Computed values

r2SCAN+SOC gives electron carriers in Au2P3 (C2/m) (remark: The undoped crystal's own electrons and holes change the coefficient by 10 μV/K or more up to 10¹⁹ per cm³ at 300 K, up to 10²⁰ at 600 K and up to 10²⁰ at 900 K, and the second set's often at heavier doping and lower temperature too. Those values, of which some even have their sign reversed, hang on the overlap, and on giving electrons and holes the same relaxation time. r2SCAN can close a real gap. HSE06 gives these bands no gap) a thermopower at 600 K for a doping level of 1e+18 cm⁻³ of 12 μV K⁻¹, a thermopower at 600 K for a doping level of 1e+19 cm⁻³ of 7 μV K⁻¹, a thermopower at 600 K for a doping level of 1e+20 cm⁻³ of -37 μV K⁻¹ and a thermopower at 600 K for a doping level of 1e+21 cm⁻³ of -52 μV K⁻¹. r2SCAN+rVV10 predicts that P4/mmm K2PtCl4 (001) covered by Pa-3 MgTe2 (100) has an interface separation energy of 0.211 J/m2, a minimum interfacial distance of 3.50 Å and an interface dipole potential step ΔV of 1.22 eV. r2SCAN predicts that La5Si2Sn2 (Cmce) has a tin electric field gradient (Vzz) of 10.5 ×10²¹ V/m², a Sn-site field-gradient asymmetry parameter of 0.31, a silicon electric field gradient (Vzz) of 3.47 ×10²¹ V/m² and a Si-site field-gradient asymmetry parameter of 0.18. HSE06 gives Br5Hg2I4Tl5 (I4/mcm) a calculated Eg (direct) of 2.83 eV and a calculated SOC-corrected band gap of 2.64 eV. mBJ gives ordered Si0.2Ge0.8 (R-3m) (under an applied pressure of 3 GPa) a direction-averaged hole mass mh (harmonic mean) of 0.146 m0. r2SCAN predicts that B4Ru4Th (I41/acd) has a reflectance (λ = 450 nm) of 50 %, a reflectance (λ = 550 nm) of 55 %, a reflectance (λ = 633 nm) of 57 % and a reflectance (λ = 650 nm) of 58 %. HSE06 gives Be7HgPo4Te4 (C2) a calculated Eg (direct) of 2.36 eV and a calculated SOC-corrected band gap of 1.66 eV. r2SCAN predicts that MgO2 (Pa-3) (-1.5% (001) biaxial strain) has a volume of 9.2 A^3/atom. r2SCAN gives GeLa2Ni4P3 (P-4m2) an average net Bader charge per La atom of 1.55 e, an average net Bader charge per Ni atom of -0.12 e, an average net Bader charge per Ge atom of -0.08 e and an average net Bader charge per P atom of -0.84 e. r2SCAN gives Fe3Ga2Mn4 (P-1) a G of 44 GPa and a Young modulus of 116 GPa. r2SCAN gives CaGe2NiPt (I-4m2) a reflectance (λ = 450 nm) of 44 %, a reflectance (λ = 550 nm) of 39 %, a reflectance (λ = 633 nm) of 49 % and a reflectance (λ = 650 nm) of 53 %. r2SCAN+rVV10 gives CuFeMnTe3 (P21/m) a smallest iron–iron separation d_min of 2.52 Å, a Cu–Te nearest-neighbor distance of 2.59 Å, a Fe–Te nearest-neighbor distance of 2.59 Å and a Mn–Te nearest-neighbor distance of 2.69 Å.